Formula	Symmetry	System	measured	Theory	Remark	Average electron effective mass [m_0]
ZnO	-	+2.4% biaxial strain in the (10-10) plane	unstrained ZnO (hexagonal (C6v), P63mc): electron mass = 0.28 m_e (single crystal)	GGA-PBEsol	-	0.13
Fr2PuI6	Fm-3m	-	-	r2SCAN+rVV10	-	4.00
GdY3O6	C2	-	-	r²SCAN	-	0.63
LaMnSbO6	P312	at 3 GPa	-	HSE	doubtful	1.84
NaBaOH	P4/nmm	-	-	GGA-PBEsol	-	0.52
ludwigite-type Cu₂FeO₂(BO₃)	-	-	-	r2SCAN+U	-	19.00
CaZnAsCl	R3̄m	-	-	r2SCAN+rVV10	-	0.17
C11H13F3O7	P21	-	-	r2SCAN+rVV10	-	3.50
K₃ScU₂Se₆	C2/m	-	-	r2SCAN+rVV10	-	0.33
LaLuAl2O6	R32	-	-	SCAN	-	1.46
C₁₄H₁₅NO₂S	P1̄	-	-	r2SCAN+rVV10	-	8.60
alpha-Tl₄CrI₆	-	-	-	r2SCAN+U+rVV10	-	0.90
Hf₂Pt₂InBi	I4̄2d	-	-	r²SCAN	-	0.74
HfZrGeO₆	P3m1	-	-	r2SCAN+rVV10	-	1.24
ZrMo₂O₈	C2/m	-1.6% uniaxial strain along [001]	-	r²SCAN	-	1.00
Cs2MnF6	P-3m1	+1% biaxial strain in the (0001) plane	-	r²SCAN	-	5.19
PtP₂	C2/c	-	-	r²SCAN	doubtful: the gap is so narrow that the bands may be inverted	0.10
C₂H₆N₄NaO₄P	C2/c	-	-	r2SCAN+rVV10	-	1.70
Lu(SH)S	Cmc2₁	-	-	r2SCAN+rVV10	-	0.75
Sr2CaAs2	Ibam	-	-	r2SCAN+rVV10	-	0.25
Sn₃HfO₈	C222	on the lattice of Sn3GeO8	-	HSE	-	0.36
K₂PbI₄	Imma	-	-	HSE	-	0.24
SrCu₂Se₂	Pnma	-	-	r²SCAN	-	0.20
Sr₂LaSbO₆	C2/m	-	-	MS2	doubtful	0.61
BaAg₂SiO₄	I4̄2m	-	-	r²SCAN	-	0.37
CsNO₃	P3₁	-	-	r²SCAN	-	9.90
C10H4N4S4	P21/c	at 6 GPa	-	rVV10	-	2.30
InSnVBr₆	P312	-	-	r2SCAN+U+rVV10	-	3.20
Ti₂FeNiBi₂	I4̄2d	-	-	r²SCAN	-	1.60
HfRuAl₂	F4̄3m	-	-	r²SCAN	doubtful: the gap is so narrow that the bands may be inverted	0.29
Na₂Pd(SeO₄)₂	P1̄	-	-	r²SCAN	-	7.40
Cd₅S₃Te₂	Imm2	+1.5% biaxial strain in the (010) plane	-	GGA-PBEsol	doubtful: the gap is so narrow that the bands may be inverted	0.06